PBEsol run on rock-salt TiN (space group Fm-3m) finished: unit cell volume (Z = 4) = 74.43 Å³
r2SCAN run on orthorhombic Nb2B2As (space group Pmmn) finished: unit cell volume (Z = 2) = 134.5 Å³, volume per atom = 13.45 Å³
PBE+D3(BJ) run on rhombohedral AuAlSTe (space group R3m) finished: unit cell volume (hexagonal axes, Z = 3) = 304.7 Å³
r2SCAN+rVV10 run on orthorhombic GdOsC2 (space group Amm2) finished: unit-cell volume = 111.6 Å³, number of atoms in the cell = 8
PBE run on C15 HfW2 (space group Fd-3m) finished: unit-cell volume (Z = 8) = 437.9 Å³
HSE06 run on trigonal Pb2SiC3 (space group P3m1) finished: unit cell volume = 94.31 Å³, number of atoms in the cell = 6
r2SCAN run on LiP (space group P21/c) finished: conventional cell volume = 250.6 Å³, number of atoms in the cell = 16
HSE06+D3 run on tetragonal RbNaTe (space group P4/nmm) finished: volume of the conventional unit cell = 205.9 Å³, number of atoms in the cell = 6, volume per atom = 34.31 Å³
PBE run on trigonal MnNiAs2 (space group P-3m1) (remark: not the ground state) finished: unit cell volume = 59.82 Å³, number of formula units Z = 1
rev-vdW-DF2 run on monoclinic Hg3Bi2S2Cl8 (space group C2/m) finished: cell volume V = 808.6 Å³, number of formula units Z = 2
PET-OMat-S (machine-learned potential) run on 33R-carborundum finished: cell volume V (hexagonal axes, Z = 33) = 692.2 Å³
PBEsol run on tetragonal EuFe2Si2 (space group I4/mmm) (remark: doubtful) finished: unit cell volume = 150.5 Å³, number of atoms in the cell = 10, volume per atom = 15.05 Å³
PET-OMAD-S (machine-learned potential) run on hexagonal Mg2Pt3O8 (space group P63mc) finished: volume of the unit cell = 294.5 Å³, number of formula units Z = 2
r2SCAN run on tetragonal KPtH2 (space group P4/mmm) finished: cell volume (4 atoms) = 56.80 Å³
PET-OMat-S (machine-learned potential) run on monoclinic GeSi3O8 (space group C2) finished: volume of the unit cell = 367.7 Å³, number of formula units Z = 2
PBE+D3(BJ) run on SrH4O3 (space group Pmc21) finished: volume of the conventional unit cell = 149.3 Å³, number of atoms in the cell = 16
MACE-MPA-0 (machine-learned potential) run on trigonal Cd2SnO3 (space group P-3m1) finished: cell volume = 88.15 Å³, number of atoms in the cell = 6
r2SCAN run on orthorhombic ytterbium dichloride (space group Pnnm) finished: unit-cell volume = 167.5 Å³, number of atoms in the cell = 6
PBEsol run on hexagonal La2GaAl2Ge (space group P-6m2) finished: unit cell volume (6 atoms) = 139.6 Å³
PBEsol run on rhombohedral CdSnSTe (space group R3m) finished: cell volume V (hexagonal axes, 24 atoms) = 605.2 Å³
r2SCAN+D4 run on monoclinic VO2(IO3) (space group Pc) finished: cell volume (Z = 2) = 190.5 Å³, volume per atom = 13.61 Å³
rev-vdW-DF2 run on hexagonal CdTaS2 (space group P-6m2) finished: volume of the conventional unit cell (Z = 1) = 81.96 Å³
r2SCAN run on orthorhombic LiAlTiO4 (space group Imma) finished: cell volume V (28 atoms) = 273.0 Å³
MACE-MPA-0 (machine-learned potential) run on trigonal CoNi3Pd2 (space group P3m1) finished: volume of the conventional unit cell (Z = 1) = 75.96 Å³
r2SCAN run on orthorhombic Mn4Pd2Ge3 (space group Amm2) finished: unit cell volume = 278.6 Å³, number of formula units Z = 2
PBEsol run on cubic VMn2Ga (space group Fm-3m) (remark: doubtful) finished: conventional cell volume = 188.5 Å³, number of formula units Z = 4, volume per atom = 11.78 Å³
r2SCAN run on SrNbO3 (space group I4/mcm) finished: unit cell volume = 262.0 Å³, number of formula units Z = 4, volume per atom = 13.10 Å³
r2SCAN run on hexagonal Li3AuHg2In3 (space group P-62m) finished: conventional cell volume = 182.4 Å³, number of formula units Z = 1
r2SCAN+D3(BJ) run on monoclinic Sn3Ge2S2Se8 (space group Cm) finished: cell volume = 731.7 Å³, number of formula units Z = 2
r2SCAN+SOC run on NbCd2Ag (space group P4/mmm) finished: volume of the conventional unit cell (4 atoms) = 74.52 Å³
r2SCAN run on monoclinic Sr2CdPuO6 (space group P21/c) finished: cell volume V (Z = 2) = 295.0 Å³
HSE06 run on orthorhombic PbCuO2 (space group Imma) finished: cell volume (Z = 4) = 229.0 Å³